Calculated properties

## Sr2InWO6 (space group P21/c)
r²SCAN+U results
hole effective mass at 14° from the a* axis: 2.7 m_0
b-axis hole mass mh,b: 4.0 m_0
mh at 14° to [001]: 11 m_0

## Zn3Ca2Sr (space group P4/mmm, tetragonal)
r²SCAN results
magnitude of the Ca quadrupole coupling constant: 0.587 MHz
highest zero-field quadrupole resonance frequency of the Ca nuclei: 0.126 MHz

## Fe2AlSi (space group P4/mmm)
r²SCAN results
C11: 448 GPa
C12: 111 GPa
C13: 158 GPa
C33: 391 GPa
C44: 166 GPa
C66: 122 GPa

## Pm-3m ZrRh3(100) on C2/c NdB3O6(10-1)
r²SCAN+rVV10 results
shortest distance across the interface: 2.22 Å
interface dipole barrier: 0.90 eV

## Pd3BaSi2 (space group P6/mmm, hexagonal)
r²SCAN results
L* (CIELAB colour): 75
a*: -3
yellowness (b*): 14
metric chroma C*ab: 14

## CaCmV2O6 (space group Pc)
r²SCAN+U results
volume: 11.2 Å³ per atom

## CuGe12Si16P3 (space group P1, triclinic)
r²SCAN shifted to the HSE06 gap results
calculated onset energy in excess of the band gap Eg: 0.49 eV
E_onset (direct absorption, α = 10/μm): 2.05 eV
direct absorption coefficient at 589 nm: 11 per μm
ideal solar cell efficiency for a 0.5 μm thick absorber with direct absorption only: 12.8 %

## MoCa3O6 (space group P21/c, monoclinic), n-type carriers
r²SCAN with spin–orbit coupling results
thermopower at 600 K for a doping level of 1e+18 cm⁻³: -720 uV/K
thermopower at 600 K for a doping level of 1e+19 cm⁻³: -522 uV/K
thermopower at 600 K for a doping level of 1e+20 cm⁻³: -329 uV/K
thermopower at 600 K for a doping level of 1e+21 cm⁻³: -159 uV/K

## IrRh2Y3 (space group P4/mmm, tetragonal)
r²SCAN results
bare plasma frequency ωpl: 3.82 eV
square root of the mean-square Fermi velocity: 5.52 ×10⁵ m/s
resistivity–mean free path product (ρλ): 20.8 ×10⁻¹⁶ Ω m²
minimum plasma frequency: 3.53 eV
maximum plasma energy ħω_p: 4.35 eV
best-axis ρλ: 16.5 ×10⁻¹⁶ Ω m²

## In3Ho (space group Pm-3m, cubic)
r²SCAN results
electric field gradient Vzz at Ho: 0.00 ×10²¹ V/m²
electric field gradient Vzz at In: 12.1 ×10²¹ V/m²
In quadrupolar asymmetry parameter ηQ: 0.00
magnitude of the In quadrupole coupling constant: 225 MHz
highest zero-field quadrupole resonance frequency of the In nuclei: 37.5 MHz

## lanthanum triiodide (LaI3) (space group Cmcm, orthorhombic), hole transport
HSE06 with spin–orbit coupling results
(S²σ/τ)_max at T = 300 K: 4.0 ×10¹⁰ W/(m K² s)
(S²σ/τ)_max at T = 600 K: 10 ×10¹⁰ W/(m K² s)
(S²σ/τ)_max at T = 900 K: 18 ×10¹⁰ W/(m K² s)

## Ti4NbN (space group C2/c)
r²SCAN results
magnitude of the N quadrupole coupling constant: 0.664 MHz
highest zero-field quadrupole resonance frequency of the N nuclei: 0.517 MHz